Calculated properties

formula  space group  case  theory  remark  result
Pt2 Ru1 Sc3  P3̄m1  (101̄0) facet, d_slab = 7.9 Å  r2SCAN+SOC  -  computed Eg 0.00 eV
Ni6 Ti1 Zn1  P4/mmm  compare: mixture  LDA  -  LDA equilibrium volume 10.69 Å^3/atom; energy of formation ΔEf (DFT-LDA) -0.348 eV atom⁻¹; highest LDA on-site magnetic moment 0.11 Bohr magnetons
TlSe-type InGaSe₂  -  -  r2SCAN + SOC  The undoped crystal's own electrons and holes change the coefficient by 10 μV/K or more up to 10²⁰ per cm³ at 300 K, up to 10²⁰ at 600 K and up to 10²⁰ at 900 K, and the second set's often at heavier doping and lower temperature too. Those values hang on the overlap, and on giving electrons and holes the same relaxation time. r2SCAN can close a real gap. HSE06 gives these bands a gap of 0.10 eV  Seebeck coefficient at zero doping and T = 300 K 31 uV/K; Seebeck coefficient at zero doping and T = 600 K 17 uV/K; Seebeck coefficient at zero doping and T = 900 K 2 uV/K
Br4 Ca1 Eu1  P2/m  -  r2SCAN+rVV10  -  V/N 33.7 Å^3/atom
Al2 S1 Sn1  I4̄2d  -  PBEsol  -  lowest zone-center optical phonon frequency (negative if imaginary) 61.97 cm-1
Co2 Mn1 O6  P1̄  -  r2SCAN+U+rVV10  -  dNN(Co–O) 1.86 angstrom; dNN(Mn–O) 1.89 angstrom
Mg4ScRh5  P4/mmm  (110) surface, 8.8 Å film  rMS-RPBEl  doubtful: it includes the strain energy of another functional's geometry  E_surf 1.65 J/m2
Be2 Cs1 O10 P3  C2/c  -  r2SCAN shifted to the HSE06 gap  -  direct optical absorption onset E_onset at 1 μm⁻¹ 8.70 eV; computed offset of the absorption onset above the band gap 1.05 eV; direct optical absorption onset E_onset at 10 μm⁻¹ 9.62 eV; direct contribution to the absorption coefficient at 589 nm 0.00 per μm; theoretical maximum power conversion efficiency of a 0.5 μm thick solar cell from direct absorption 0.0 %
Al8 La7 O24 Y1  Pm3̄m  -  HSE06  -  net magnetic moment μ 0.00 μB per atom
PdS₂ (001) [Pbca]/BaSnO₃ (110) [Pm3̄m]  -  -  r2SCAN+rVV10  -  work of separation 0.42 J/m2; minimum interfacial distance 1.59 angstrom; interface dipole Δ 0.31 eV
Zr3TlP2S2  R-3m  -  r2SCAN  -  E_f -1.44 eV atom⁻¹
Ba4 Bi1 Cl5  Immm  -  PBEsol  doubtful  static εr 10.1
α-quartz SiO2  P3221  Ga on Si's site next to Mg on Si's site  HSE06  Ga_Si–Mg_Si(-3) may not be converged; shallow levels aren't counted  lowest stable charge state q_min -3 e
Cu2CdGeSe2S2  C2  (100) surface, ending in half a plane of Cu over SeS, from the bulk band edges  r2SCAN  -  CBM depth below vacuum 4.43 eV
Al1 Ga1 Y4 Zn2  R3̄m  -  r2SCAN  metallic, and in good metals electrons carry most of the heat  Pugh's ratio B/G 1.55; vl 4.89 km/s; transverse speed of sound 2.88 km/s; average sound velocity 3.19 km/s; Debye temperature θD 334 K; lower limit of lattice thermal conductivity 0.73 W/mK
Ba2In  I4/mmm  -  r2SCAN  -  unscreened plasma energy of the conduction electrons 2.30 eV; first (lowest) plasmon energy 8.25 eV; plasmonic figure of merit −ε′/ε″ at 633 nm 0.33; solar energy absorption of an opaque layer 46 %; VLT (10 nm film) 47 %; mean imaginary part of the interband dielectric function from 800 to 2500 nm 28
La5Ag  P4/mmm  -  r2SCAN  -  logarithmic volume derivative of the magnetic moment 1.25; bulk modulus 29.8 GPa
K2 Mn1 Rh2 S6  C2/m  -  r2SCAN  -  ΔE to next VB (same spin) 0.00 eV
Hf₃Ca gate electrode on a-SiO₂  -  -  r2SCAN with HSE06 band edges  a learned potential made the glass; doubtful  Schottky barrier to the valence band 6.208 eV
Ge1 In1 Te3  R3̄  (101̄4) facet, Te termination above InTe and Ge, from the bulk band edges  r2SCAN+rVV10  -  VBM depth below vacuum 5.49 eV
C2P2O6S2  C2/c  at 6 GPa  HSE06+D3(BJ)  -  computed Eg 2.78 eV
B1 Na1 Pt3  P6/mmm  -  PBEsol + SOC  -  plasma frequency 5.1 eV; rms Fermi velocity 0.70 ×10⁶ m/s; logarithmic moment ωln of the Eliashberg function 13 meV; α²F(ω)/ω-weighted RMS phonon energy 26 meV; product λ⟨ω²⟩ of electron-phonon coupling strength and mean-square phonon energy 140 meV²; phonon energy ħω where cumulative λ(ω) reaches λ/2 11 meV
La2Co9Al  Cmmm  -  r2SCAN + SOC  -  spin magnetization 0.87 T
Li1 Mg2 N4 Re1  Pmn2₁  -  r2SCAN  -  average self-force constant of Li 51 N/m; average self-force constant of Mg 166 N/m; average self-force constant of Re 968 N/m; average self-force constant of N 306 N/m
Ta₂Si (ditantalum silicide)  Pnma  neutral Si vacancy defect, 24 atoms/cell  r2SCAN  -  electronic density of states near the Fermi level (within about 0.4 eV) 0.409 states/eV per atom
Al1 Sc2 Zr1  I4̄m2  -  r2SCAN  -  average Bader charge of Sc 0.96 e; average Bader charge of Zr -0.22 e; average Bader charge of Al -1.70 e
WSi₂ (110) [I4/mmm]/SnSe₂ (0001) [P3̄m1]  -  -  r2SCAN+rVV10  -  minimum interfacial distance 2.42 angstrom; interface dipole Δ -0.93 eV
Mo4 W5  -  (100)-oriented film, approximately 9 Å thick, with Ta on the outermost W sites  MGGAC  doubtful  electronic density of states near the Fermi level (within about 0.2 eV) 0.716 states/eV per atom
NbNiSi  I4/mmm  -  MACE-MPA-0 (machine-learned potential)  -  lowest zone-center optical phonon frequency (negative if imaginary) 123.0 cm-1
Al1 Mn1 S4 Zn1  Imma  absolute temperature 600 K  r2SCAN  -  median mean free path (MFP) of heat-conducting phonons 29 nm; median group velocity of heat-carrying phonons 3.5 km/s; median phonon lifetime (heat-carrying modes) 8.3 ps
CsTl2CuCl5  I4/mcm  -  HSE06  -  max abs(m) in Cu atomic spheres 0.68 Bohr magnetons
Cl8 Cr1 Na1 Pb2  P2/m  -  HSE06  -  computed minimum direct energy gap 2.98 eV; computed fundamental gap including spin–orbit effects 2.93 eV